At the MACE-MPA-0 (machine-learned potential) level, W$_{2}$Si$_{3}$C$_{5}$ (P3m1) shows a cell volume V of 113.8 Å³, a number of atoms in the cell of 10 and a volume per atom of 11.38 Å³.

At the r²SCAN level, In$_{24}$PaV$_{7}$O$_{56}$ (Fmm2) shows a cell volume V (352 atoms) of 4294 Å³.

According to r2SCAN+rVV10, Tl$_{3}$DySb$_{2}$S$_{6}$ (C2/m) has a cell volume V of 613.4 Å³ and a number of formula units Z of 2.

At the r²SCAN level, LaMnCoSn$_{2}$ (P4/nmm) shows a cell volume V (Z = 2) of 226.1 Å³.

At the PET-OMAD-S (machine-learned potential) level, TiNb$_{3}$Ga$_{2}$ (Cmmm) shows a cell volume V of 196.2 Å³, a number of atoms in the cell of 12 and a volume per atom of 16.35 Å³.

According to HSE06, rock-salt HgS (Fm-3m) has a cell volume V (Z = 4) of 167.1 Å³ and a volume per atom of 20.89 Å³.

At the r²SCAN level, Nb$_{5}$GaSi$_{2}$ (I4/mcm) shows a cell volume V (Z = 4) of 524.8 Å³ and a volume per atom of 16.40 Å³.

At the PBE level, ScInSi2O7 (C2) shows a cell volume V (Z = 2) of 267.3 Å³ and a volume per atom of 12.15 Å³.

At the PBEsol level, Ba$_{2}$ZnO$_{3}$ (Immm) shows a cell volume V (Z = 2) of 201.8 Å³ and a volume per atom of 16.81 Å³.

At the PET-OMAD-S (machine-learned potential) level, Ag$_{3}$Zn (Pm-3m) shows a cell volume V (4 atoms) of 63.53 Å³ and a volume per atom of 15.88 Å³.

At the SevenNet-l3i5 (machine-learned potential) level, NbW$_{5}$Ga$_{2}$ (P-4m2) shows a cell volume V of 128.7 Å³ and a number of formula units Z of 1.

According to PBE, GaAs has a cell volume V of 190.1 Å³, a number of formula units Z of 4 and a volume per atom of 23.76 Å³.

According to PBEsol, rhombohedral BaTiO3 (R3m) has a cell volume V (hexagonal axes) of 192.0 Å³, a number of formula units Z of 3 and a volume per atom of 12.80 Å³.

At the MACE-MPA-0 (machine-learned potential) level, CuAg$_{2}$O (C2/m) shows a cell volume V (16 atoms) of 226.2 Å³.

According to SCAN, bcc Sn (Im-3m) has a cell volume V of 53.22 Å³ and a number of atoms in the cell of 2.

At the LDA level, CsCl-type RhAl shows a cell volume V (Z = 1) of 25.84 Å³.

According to r2SCAN+rVV10, Ge$_{3}$SCl$_{4}$ (Cc) has a cell volume V of 843.8 Å³ and a number of formula units Z of 4.

According to PET-OMat-S (machine-learned potential), Pd$_{3}$Co (P6$_{3}$/mmc) has a cell volume V (Z = 2) of 115.4 Å³.

According to PBEsol, Mo$_{3}$Al (Fm-3m) has a cell volume V of 240.9 Å³ and a number of formula units Z of 4.

At the PBEsol level, CsNiV$_{3}$O$_{9}$ (P-6c2) shows a cell volume V (Z = 2) of 446.6 Å³.

At the r²SCAN level, LiSiAsSe (P3m1) shows a cell volume V (4 atoms) of 87.56 Å³.

At the r²SCAN level, SrTa$_{2}$H$_{6}$ (Fd-3m) shows a cell volume V of 718.6 Å³ and a number of formula units Z of 8.

According to r²SCAN, K$_{2}$NaB$_{3}$O$_{6}$ (C2/c) has a cell volume V (48 atoms) of 624.5 Å³ and a volume per atom of 13.01 Å³.

At the r2SCAN+rVV10 level, Hf$_{4}$Mn (I4/m) shows a cell volume V (Z = 2) of 194.4 Å³ and a volume per atom of 19.44 Å³.